Simulation summary

Calculations on LiOsCl6 (lithium osmium chloride) (space group P-1, No. 2) with r2SCAN yield a volume of 22.8 Å³ per atom.
With MACE-MPA-0 (machine-learned potential), we obtain for intermetallic HoMg2 (space group Fd-3m, No. 227) a volume of 25.9 Å³ per atom.
Calculations on intermetallic NbRuCu (space group I4mm, No. 107) with r2SCAN yield a volume of 14.6 Å³ per atom.
With r2SCAN, we obtain for intermetallic Sr2Pd5Sn4 (space group Fmmm, No. 69) a volume of 23.2 Å³ per atom.
Calculations on Rb4H2ClF (space group P2/m, No. 10) with r2SCAN+rVV10 yield a volume of 27.5 Å³ per atom.
With r2SCAN, we obtain for intermetallic RuZn7 (space group Fm-3m, No. 225) a volume of 13.8 Å³ per atom.
With r2SCAN+rVV10, we obtain for Ba3MgGa (space group Cmcm) a volume of 41.5 Å³ per atom.
Calculations on NbSI2 (space group P1, No. 1) with r2SCAN+D4 yield a volume of 31.7 Å³ per atom.